Simulation summary

| Formula | Space group | Case | Theory | Result |
|---|---|---|---|---|
| Pd8CuGa2 | Immm | - | r2SCAN | energy above the convex hull 43 meV atom⁻¹; cohesive energy 4.21 eV atom⁻¹; DOS(E_F) 0.54 per eV per atom; band-structure Sommerfeld coefficient γ_band 14.0 mJ/(mol K²); volumetric mass density 10.77 g/cc |
| gamma-Y2Si2O7 | P2_1/c | - | r²SCAN, quasi-harmonic to first order, at constant pressure, with the electrons' part, if any | r2SCAN-calculated heat capacity Cp at 300 K 188 J/(mol K) |
| Au5Zn8 | - | - | r2SCAN | relative formation volume ΔV_f/V_elements -0.955 %; formation energy (E_form) -230 kJ/mol; decomposition energy (compound minus competing phases) 22 kJ/mol |
| Y4InN3 | P6_3/mmc | - | r2SCAN | energy above the convex hull 31 meV atom⁻¹; cohesive energy 5.75 eV atom⁻¹; DOS(E_F) 0.23 per eV per atom; band-structure Sommerfeld coefficient γ_band 4.32 mJ/(mol K²); volumetric mass density 5.95 g/cc |
| Ba2NbO4(001) surface | I4/mmm | t_film = 6.6 Å | PBEsol+DMFT | Sommerfeld parameter γ 13.748 mJ/(mol K²) |
| Ni4ZnGaN2 | P-6m2 | - | PBEsol+DMFT | Sommerfeld parameter γ 21.328 mJ/(mol K²) |
| MnB4 | Immm | -2.4% biaxial strain parallel to (100) | PBEsol+DMFT | Sommerfeld parameter γ 13.845 mJ/(mol K²) |
| Zr2ZnN | R-3m | - | r2SCAN | energy above the convex hull 97 meV atom⁻¹; cohesive energy 5.49 eV atom⁻¹; DOS(E_F) 0.44 per eV per atom; band-structure Sommerfeld coefficient γ_band 4.20 mJ/(mol K²); volumetric mass density 6.76 g/cc |
| AgAlSe2 | P4_2/m | - | r²SCAN+rVV10 | C_V at 50 K 41.2 J/(mol K); C_V at 100 K 64.0 J/(mol K); C_V at 200 K 85.2 J/(mol K); C_V at 298 K 92.4 J/(mol K); C_V at 600 K 97.6 J/(mol K); C_V at 1000 K 99.2 J/(mol K) |
| rhombohedral double perovskite La2NiMnO6 | - | - | r²SCAN+U | C_V at 50 K 33 J/(mol K); C_V at 100 K 86 J/(mol K); C_V at 200 K 161 J/(mol K); C_V at 298 K 199 J/(mol K); C_V at 600 K 234 J/(mol K); C_V at 1000 K 244 J/(mol K) |
| Hf4CoP | I422 | - | PBEsol+DMFT | Sommerfeld parameter γ 14.484 mJ/(mol K²) |
| SrFe4Si6 | I-42m | - | r2SCAN | energy above the convex hull 224 meV atom⁻¹; cohesive energy 4.51 eV atom⁻¹; DOS(E_F) 0.07 per eV per atom; band-structure Sommerfeld coefficient γ_band 1.9 mJ/(mol K²); volumetric mass density 5.00 g/cc |
| Cs2Se2Br | C2/m | - | r²SCAN+rVV10 | energy above the convex hull 111 meV atom⁻¹; cohesive energy 2.92 eV atom⁻¹; DOS(E_F) 0.019 per eV per atom; band-structure Sommerfeld coefficient γ_band 0.25 mJ/(mol K²); volumetric mass density 4.08 g/cc |
| RbHf2Br9 | P2/c | - | r²SCAN+rVV10 | entropy of lattice vibrations at 50 K 132 J/(mol K); entropy of lattice vibrations at 100 K 272 J/(mol K); entropy of lattice vibrations at 200 K 455 J/(mol K); entropy of lattice vibrations at 298 K 569 J/(mol K); entropy of lattice vibrations at 600 K 775 J/(mol K); entropy of lattice vibrations at 1000 K 928 J/(mol K) |
| Pt2Ni3 | R-3m | - | PBEsol+DMFT | Sommerfeld parameter γ 62.45 mJ/(mol K²) |
| Ru2Co2CuAl5(110) surface | P4/mmm | t_film = 4.2 Å | PBEsol+DMFT | Sommerfeld parameter γ 40.32 mJ/(mol K²) |